Within r²SCAN with the gap of HSE06, with independent particles, monoclinic AgZnSiTe3 [P2_1/c] is found to have a maximum principal index of refraction at λ = 1550 nm of 2.97.